Calculated properties

DFT-HSE06 gives Tl5Ce2F12 (#12) a max abs(m) in Ce atomic spheres of 0.48 Bohr magnetons.